* WCoNi6 in Fmmm: r²SCAN log moment slope with log volume 1.83, hydrostatic bulk modulus 237 GPa